First-principles data

Q: What does DFT-r2SCAN give for BaGa2GeTe5 in I-4?
A: The crystal density is 4.67 g/cm³, the energy above the convex hull of competing phases is 125 meV atom⁻¹ and the cohesive energy per atom is 3.18 eV/atom.

Q: What does r²SCAN+rVV10 give for Pnma Sr3GeO(100) on R-3c RhF3(10-14)?
A: The work of separation W_sep is 3.19 J m-2 and the shortest distance across the interface is 2.36 Å.

Q: What does r²SCAN+rVV10 give for Bi7Sb3 in R3m?
A: The bulk modulus is 36 GPa.

Task: estimate the DFT-r2SCAN result for Al₃Hf₄ in P6/mmm, hexagonal.
Answer: intraband plasma frequency 3.57 eV, square root of the mean-square Fermi velocity 5.30 ×10⁵ m/s, ρ_0 × λ 21.6 ×10⁻¹⁶ Ω m², ω_p,min 2.82 eV, maximum plasma energy ħω_p 4.72 eV and electrical resistivity times electron mean free path (ρ·λ) for transport along the best axis 12.5 ×10⁻¹⁶ Ω m²

Q: What does r²SCAN+rVV10 give for Sr2Co3 in P-3m1?
A: The elastic tensor component C11 is 107 GPa, the elastic tensor component C12 is 53.5 GPa, the elastic tensor component C13 is 5.9 GPa, the elastic tensor component C33 is 59.5 GPa, the elastic tensor component C44 is 5.0 GPa and the elastic tensor component C14 is -0.1 GPa.

Q: What does DFT-PBEsol give for a (010) slab of Be₂PtMg in Cmcm, orthorhombic?
A: The surface energy is 1.10 J m-2.

Q: What does PET-OMat-S (machine-learned potential) give for Sn₆Cu₅Au in P3̄m1, trigonal?
A: The volume is 20.1 Å^3/atom.

Task: estimate the DFT-r2SCAN result for Ga₅Ni₄Co in P4/mmm, tetragonal.
Answer: spectral reflectance R(λ) at 450 nm 42 %, spectral reflectance R(λ) at 550 nm 41 %, spectral reflectance R(λ) at 633 nm 41 % and spectral reflectance R(λ) at 650 nm 42 %

Task: estimate the DFT-r2SCAN result for Ta5NbPt2 in P-4m2.
Answer: volume 17.2 Å^3/atom

Task: estimate the r²SCAN+rVV10 with HSE06 band edges result for a missing S atom in ordered CdSe₀.₅S₀.₅ in P3m1, trigonal (remark: further charges may be stable).
Answer: (0/+2) defect level above the top of the valence band 0.85 eV and (0/+2) defect level below the bottom of the conduction band 0.89 eV

Task: estimate the PET-OMat-S (machine-learned potential) result for MgLi₂GeTe₄ in I4̄, tetragonal (remark: without LO-TO splitting).
Answer: ω_max(Γ) 316 cm-1

Task: estimate the DFT-r2SCAN result for Y2AgAlO5 in P-6m2.
Answer: heat of formation -3.06 eV/atom

Q: What does DFT (LDA) give for antiperovskite InTi₃N (+3% uniaxial strain along [001])?
A: The calculated band gap is 0.00 eV.

Q: What does r²SCAN+rVV10 with HSE06 band edges give for Cmcm YGe(111) on C2/m Al2O3(100) (remark: this method failed a lab check: a barrier's change between two metals on one substrate)?
A: The n-SBH is 2.13 eV and the p-SBH is 4.50 eV.

Q: What does DFT-PBEsol give for BiMg₄ in P3̄m1, trigonal?
A: The frequency of the lowest Γ-point optical mode (negative values denote imaginary frequencies) is 36.54 cm-1.

Task: estimate the DFT-PBEsol result for Cd3BiCl3 in Pm.
Answer: frequency of the lowest Γ-point optical mode (negative values denote imaginary frequencies) 20.61 cm-1

Task: estimate the GW (G₀W₀@r²SCAN) result for clinopyroxene ZnSiO3 in C2/c.
Answer: calculated smallest direct band-gap energy E_g,dir 6.86 eV, Z_VBM 0.80, quasiparticle weight at the conduction band minimum 0.86, calculated energy gap including spin-orbit interaction 6.63 eV and calculated smallest direct gap including spin–orbit coupling (SOC) 6.86 eV

Q: What does r²SCAN+SOC give for ordered SrTe₀.₈Se₀.₂ in I4/mmm, tetragonal?
A: The intrinsic Seebeck coefficient at 900 K with DOS scattering is -263 μV K⁻¹.

Q: What does DFT-r2SCAN give for Ce3Pt5Si in Imma?
A: The volume is 20.0 Å^3/atom.

Task: estimate the DFT-r2SCAN result for RuPdSrO₆ in P312, trigonal.
Answer: mean Bader charge on strontium atoms 1.71 e, mean Bader charge on palladium atoms 1.57 e, mean Bader charge on ruthenium atoms 2.23 e and mean Bader charge on oxygen atoms -0.92 e

Task: estimate the DFT-r2SCAN result for Tl2Zr3OF12 in R-3m.
Answer: electron Fröhlich coupling constant 28.0, Fröhlich electron-phonon coupling parameter for holes 12.4 and effective longitudinal optical phonon frequency 39 meV

Q: What does r²SCAN+rVV10 shifted to the HSE06 gap give for AuCs₅P₂ in P6₃/mmc, hexagonal?
A: The calculated blueshift of the absorption onset from the bandgap is 0.58 eV, the photon energy hν at the 10 per micron onset of direct absorption is 1.71 eV, the coefficient of direct absorption for 589 nm light is 14 per μm and the ideal PCE at 0.5 μm absorber thickness (direct transitions only) is 16.0 %.

Q: What does DFT-r2SCAN give for Zn₂Pt₄La₃ in C2/m, monoclinic?
A: The unscreened Drude ħω_p is 3.53 eV, the smallest eigenvalue of the unscreened plasma frequency tensor is 2.85 eV, the energy of the lowest-lying plasmon is 12.47 eV, the plasmonic quality factor −ε_1/ε_2 at 633 nm is 0.10, the solar absorptance α_s (opaque) is 44 % and the visible light transmission (VLT) through a 10 nm film is 35 %.

Task: estimate the SevenNet-l3i5+D3(BJ) (machine-learned potential) result for GaAlPAs in Pmm2 (+0.75% biaxial strain in the (100) plane).
Answer: E(ε) − E(0) 1.076 meV atom⁻¹ and direction-averaged in-plane stress σ_ip (positive for tension) 1.069 GPa